Computed values

1. ScHfIrPd (space group F-43m): r2SCAN meta-GGA 400–700 nm absorption cross section per volume of a sphere in water in the small-particle limit 23 μm²/μm³, 700–1350 nm absorption cross section per volume of a sphere in water in the small-particle limit 5.7 μm²/μm³
2. BiInO3 (space group Pnma): r2SCAN meta-GGA most intense Raman peak 423 1/cm, area percentage of the strongest Raman peak 29, Raman efficiency of the strongest peak 580 ×10⁻⁹ per cm per sr, summed Raman efficiency ΣS_i (all peaks) 2000 ×10⁻⁹ per cm per sr, ⟨ε∞⟩ 5.70
3. BiAlBr6 (space group P-1, triclinic), p-type transport: HSE06+SOC Seebeck coefficient α for a doping density of 1e+18/cm³ at 600 K 748 μV/K, Seebeck coefficient α for a doping density of 1e+19/cm³ at 600 K 549 μV/K, Seebeck coefficient α for a doping density of 1e+20/cm³ at 600 K 352 μV/K, Seebeck coefficient α for a doping density of 1e+21/cm³ at 600 K 157 μV/K
4. La6Rh4Pd (space group I-42m, tetragonal): r2SCAN meta-GGA plasma energy 2.92 eV, Fermi-surface rms average of vF 3.73 ×10⁵ m/s, ρλ 23.2 ×10⁻¹⁶ Ω m², smallest intraband plasma frequency 2.51 eV, largest principal plasma frequency 3.10 eV, product of resistivity and electron mean free path along the most favourable axis 21.0 ×10⁻¹⁶ Ω m²
5. AgTe (space group C2/m, monoclinic): r2SCAN+rVV10 mean imaginary part of the interband dielectric function from 800 to 2500 nm 7.3
6. ScRu2Al(100) surface (space group P4/mmm, tetragonal), terminated by RuAl over ScRu and, on the other side, terminated by ScRu over RuAl: r2SCAN meta-GGA mean E_surf 2.25 J/m^2, average of the principal surface stresses (mean of both faces, tension positive) 3.0 N/m
7. Rb2ZnI4 (rubidium tetraiodozincate) (space group P21/m, monoclinic): HSE06 hybrid DFT theoretical electronic band gap 4.06 eV
8. Lu2TeS2 (space group Immm, orthorhombic), temperature: 300: r2SCAN+rVV10 phonon thermal conductivity along the c axis at room temperature from r2SCAN Boltzmann transport calculations 3.28 W/mK